Calculations on B2 ruthenium monosilicide with PET-MAD-S 1.6 (machine-learned potential) yield a unit-cell volume of 24.75 Å³, a number of atoms in the cell of 2 and a volume per atom of 12.37 Å³.
With GGA-PBE, we obtain for Ni1 Sc2 Si2 (Immm, orthorhombic) a unit-cell volume of 163.0 Å³, a number of atoms in the cell of 10 and a volume per atom of 16.30 Å³.
Calculations on Be2 Cd1 Pb1 Se4 (I-4, tetragonal) with LDA yield a unit-cell volume of 362.4 Å³, a number of formula units Z of 2 and a volume per atom of 22.65 Å³.
Calculations on C1 Hf1 N1 Nb1 (P3m1, trigonal) with GGA-PBEsol yield a unit-cell volume of 46.13 Å³ and a number of atoms in the cell of 4.
Calculations on In2 Ni1 (I4/mcm, tetragonal) with HSE12s yield a unit-cell volume of 222.2 Å³, a number of atoms in the cell of 12 and a volume per atom of 18.51 Å³.
With GGA-PBE, we obtain for HfBe2 (P6/mmm) a unit-cell volume (Z = 1) of 39.36 Å³.
With PET-MAD-S 1.6 (machine-learned potential), we obtain for potassium hexafluorophosphate (KPF₆) (R-3, rhombohedral) a unit-cell volume (hexagonal axes) of 310.8 Å³ and a number of atoms in the cell of 24.
With r²SCAN+rVV10, we obtain for BaPd3ZnSi4 (Cmcm) a unit-cell volume (36 atoms) of 639.7 Å³.
With SevenNet-l3i5 (machine-learned potential), we obtain for Pd7 Ta1 (C2/m, monoclinic) a unit-cell volume of 251.2 Å³, a number of formula units Z of 2 and a volume per atom of 15.70 Å³.
With r²SCAN, we obtain for BeCdSn2Sb4 (I-42m) a unit-cell volume of 500.9 Å³, a number of atoms in the cell of 16 and a volume per atom of 31.31 Å³.
Calculations on ordered Sr₀.₅Ca₀.₅O (R-3m, rhombohedral) with HSE06 yield a unit-cell volume (hexagonal axes) of 186.3 Å³, a number of atoms in the cell of 12 and a volume per atom of 15.52 Å³.
Calculations on zinc-blende boron monophosphide with GGA-PBE yield a unit-cell volume of 94.15 Å³ and a number of atoms in the cell of 8.